Simulation summary

WN2 (space group Fd-3m) / DFT-r2SCAN / mean Bader atomic volume of tungsten: 13.3 Å3 / mean Bader atomic volume of nitrogen: 21.2 Å3
Cs2RbK3Br6 (space group C2/m, no. 12) / r²SCAN+rVV10 / energy separation between the two highest valence bands: 0.00 eV
CaCu3Sn4O12 (space group Im-3) / DFT-r2SCAN / main component V_zz of the EFG tensor at Ca: 0.00 ×10²¹ V/m² / main component V_zz of the EFG tensor at Cu: -7.11 ×10²¹ V/m² / EFG asymmetry parameter η at the Cu site: 0.29 / magnitude of the Cu quadrupole coupling constant: 37.8 MHz / Cu NQR frequency ν_NQR (highest line): 19.2 MHz / main component V_zz of the EFG tensor at Sn: -1.14 ×10²¹ V/m²
W3MoTe2Se6 (space group P-6m2, no. 187), at 600 K / r²SCAN+rVV10 / κ_L ∥ a (within one 100 nm grain): 12 W/m-K / single-grain lattice thermal conductivity κ_l (b axis, 100 nm grain): 12 W/m-K / intragrain lattice thermal conductivity along c for a grain size of 100 nm: 0.40 W/m-K
Ag2GaAlS4 (space group I-4, no. 82) / DFT-r2SCAN / ΔE_f: -0.77 eV atom⁻¹
FeSn2 (space group I4/mcm) / DFT-r2SCAN / resistivity scaling figure of merit ρ_0 × λ: 37.5 10⁻¹⁶ Ω m² / best-axis ρλ product: 35.7 10⁻¹⁶ Ω m² / ρλ figure of merit along the least favorable axis: 41.5 10⁻¹⁶ Ω m² / spin polarization of the current (negative for minority spin): 0.00 %
hexagonal YPdAl (space group P-62m, no. 189) / DFT-r2SCAN / ω_p: 4.3 eV / rms electron speed at E_F: 0.45 ×10⁶ m/s / DOS at E_F summed over both spin channels: 0.68 per eV per atom / λ_e-ph: 0.51 / transport electron-phonon coupling constant: 0.56 / phonon energy ħω where cumulative λ_tr(ω) reaches λ_tr/2: 14 meV
Zr3Nb (space group Cmcm, no. 63) / DFT-r2SCAN / reflectance at a wavelength of 450 nm: 56 % / reflectance at a wavelength of 550 nm: 60 % / reflectance at a wavelength of 633 nm: 63 % / reflectance at a wavelength of 650 nm: 63 %
La2NS (space group R-3m) / DFT-r2SCAN / modulus of elasticity in shear: 51.5 GPa / Young modulus: 132 GPa / ν: 0.29 / density: 6.15 g/cc / bulk modulus (K): 103 GPa / elastic anisotropy index Aᵁ: 0.47
AsS2 (space group P21), Cl on S's site, site 2a at 0.32 0.51 0.44 / DFT-HSE06 / E(+/−) - E_VBM: 1.14 eV / E_CBM - E(+/−): 0.92 eV
Zr2AlN (space group P63/mmc), (21-30) surface / DFT-PBEsol / work function: 3.20 eV
P2TeO6F2 (space group P-3) / r²SCAN+rVV10 (remark: has imaginary modes; without LO-TO splitting) / maximum zone-center phonon frequency (no LO-TO splitting): 1066 1/cm
C15H10ClFO2S (space group P-1, no. 2) / r²SCAN+rVV10 / CBM effective mass: 10.00 m₀
Au5Sn2Ge2 (space group C2/m) / DFT-r2SCAN / 5d-projected local density of states at the Fermi level per eV per gold atom: 0.078 / 5s-projected local density of states at the Fermi level per eV per tin atom: 0.066 / 5p-projected local density of states at the Fermi level per eV per tin atom: 0.50 / 4s-projected local density of states at the Fermi level per eV per germanium atom: 0.045 / 4p-projected local density of states at the Fermi level per eV per germanium atom: 0.37
CuUBr6 (space group C2) / r²SCAN+U+rVV10 / absolute value of the spin moment μ_S at the U site (SOC included): 1.10 μB
BaSr3Co4O12 (space group P1) / r²SCAN+U (remark: without LO-TO splitting) / maximum zone-center phonon frequency (no LO-TO splitting): 683 1/cm